{"formula": "PdMg₂P", "sg": "Fm-3m, cubic", "xc": "r2SCAN meta-GGA", "cell volume V [Å³]": 261.8, "number of atoms in the cell": 16, "volume per atom [Å³]": 16.36}
{"formula": "C9H3BCl4F2N2", "sg": "P-1", "xc": "rVV10", "cell volume [Å³]": 564.0, "number of formula units Z": 2}
{"formula": "GaMn₆TmGe₅", "sg": "Cmm2, orthorhombic", "xc": "r2SCAN meta-GGA", "unit-cell volume [Å³]": 403.8, "number of atoms in the cell": 26}
{"formula": "rock salt thorium monoarsenide", "xc": "DFT (PBEsol)", "volume of the conventional unit cell [Å³]": 210.2, "number of atoms in the cell": 8, "volume per atom [Å³]": 26.27}
{"formula": "SnCd₅ZnO₈", "sg": "Immm, orthorhombic", "xc": "SevenNet-l3i5 (machine-learned potential)", "conventional cell volume [Å³]": 417.6, "number of atoms in the cell": 30, "volume per atom [Å³]": 13.92}
{"formula": "barium disilicide (BaSi₂)", "sg": "P4₃32, cubic", "xc": "r2SCAN meta-GGA", "volume of the unit cell (12 atoms) [Å³]": 305.6}
{"formula": "BiMn₃Li₃As₂", "sg": "P-62m, hexagonal", "xc": "r2SCAN meta-GGA", "conventional cell volume (Z = 1) [Å³]": 172.9, "volume per atom [Å³]": 19.21}
{"formula": "SrMg2Se3", "sg": "Immm", "xc": "r2SCAN+D3(BJ)", "unit cell volume (12 atoms) [Å³]": 283.5}
{"formula": "titanium dichloride (TiCl₂)", "sg": "Fmm2, orthorhombic", "xc": "DFT-LDA", "unit-cell volume [Å³]": 216.8, "number of atoms in the cell": 12}
{"formula": "Sr5Ca2Mg4O5N4", "sg": "R3m", "xc": "r2SCAN meta-GGA", "unit-cell volume (hexagonal axes, Z = 3) [Å³]": 904.2}
{"formula": "CrLiS₂", "sg": "P-3m1, trigonal", "xc": "DFT (PBEsol)", "remark": "not the ground state", "unit cell volume (Z = 1) [Å³]": 60.86}
{"formula": "SiGe", "sg": "Cm", "xc": "DFT (PBEsol)", "cell volume [Å³]": 514.7, "number of atoms in the cell": 24}